First-principles data

Task: estimate the PET-OMAD-S (machine-learned potential) result for antifluorite Na2O.
Answer: conventional cell volume (12 atoms) 170.1 Å³ and volume per atom 14.17 Å³

Task: estimate the DFT-PBEsol result for AuCsH3 (I4/mmm, tetragonal).
Answer: conventional cell volume 346.9 Å³ and number of formula units Z 4

Task: estimate the BEEF-vdW result for LaFAt2 (R3m, rhombohedral).
Answer: conventional cell volume (hexagonal axes, Z = 3) 433.6 Å³

Task: estimate the DFT (LDA) result for Ag2RuO2F4 (C2/m, monoclinic).
Answer: volume of the conventional unit cell 245.4 Å³, number of atoms in the cell 18 and volume per atom 13.63 Å³

Q: What does DFT-r2SCAN give for CuRhTi (Cmcm, orthorhombic)?
A: The cell volume V is 164.9 Å³ and the number of atoms in the cell is 12.

Task: estimate the DFT-PBE result for Co3TlN (Pm-3m).
Answer: unit cell volume 58.67 Å³ and number of atoms in the cell 5

Task: estimate the DFT-PBE result for baddeleyite TiO2.
Answer: conventional cell volume (12 atoms) 119.4 Å³

Task: estimate the DFT-r2SCAN result for SrScSb (P4/nmm).
Answer: unit cell volume (6 atoms) 180.8 Å³

Q: What does DFT (LDA) give for cuprostibite (Cu2Sb)?
A: The cell volume (Z = 2) is 91.62 Å³ and the volume per atom is 15.27 Å³.

Q: What does PET-OMat-S (machine-learned potential) give for Ag2ScGaSSe3 (P1)?
A: The cell volume V (8 atoms) is 207.7 Å³.

Task: estimate the DFT-r2SCAN result for TaNbCr2Co2 (Imm2).
Answer: cell volume 155.5 Å³, number of formula units Z 2 and volume per atom 12.96 Å³

Q: What does DFT-r2SCAN give for Hf3Pt2C2 (R-3m)?
A: The unit-cell volume (hexagonal axes) is 314.6 Å³ and the number of atoms in the cell is 21.

Q: What does DFT-r2SCAN give for MgSe (P42/mnm, tetragonal)?
A: The cell volume (Z = 4) is 219.2 Å³.

Q: What does DFT-r2SCAN give for Al5MoNbTi (P4/mmm, tetragonal)?
A: The unit cell volume (8 atoms) is 126.0 Å³.

Task: estimate the DFT (LDA) result for LiGe3P3 (Pmc21).
Answer: cell volume V 269.4 Å³, number of atoms in the cell 14 and volume per atom 19.25 Å³

Task: estimate the mBEEF result for SnCaK4Se2Te2 (Pm, monoclinic).
Answer: unit cell volume 419.4 Å³, number of atoms in the cell 10 and volume per atom 41.94 Å³

Q: What does GFN1-xTB (tight binding) give for InAl5As6 (Cm, monoclinic)?
A: The unit cell volume (24 atoms) is 534.3 Å³ and the volume per atom is 22.26 Å³.

Task: estimate the DFT-r2SCAN result for Sn2Al3LaO8 (Pn-3m, cubic).
Answer: cell volume V (56 atoms) 880.9 Å³

Task: estimate the DFT-PBE result for Ba3Pb5 (Cmcm).
Answer: unit cell volume 1215 Å³, number of formula units Z 4 and volume per atom 37.97 Å³

Task: estimate the SevenNet-0 (machine-learned potential) result for Pb4MgS3Se2 (Cm, monoclinic).
Answer: conventional cell volume (Z = 2) 530.6 Å³

Task: estimate the DFT-HSE06 result for Cu3Ti3S8 (R-3m, rhombohedral).
Answer: unit cell volume (hexagonal axes, 42 atoms) 748.6 Å³

Task: estimate the DFT-r2SCAN result for RhPbP (P4/nmm).
Answer: unit cell volume (6 atoms) 119.8 Å³

Q: What does DFT-r2SCAN give for BaCa (Fd-3m)?
A: The unit-cell volume is 831.3 Å³ and the number of atoms in the cell is 16.

Task: estimate the LDA+U result for CrWO6 (Pm, monoclinic).
Answer: unit cell volume 113.0 Å³, number of atoms in the cell 8 and volume per atom 14.12 Å³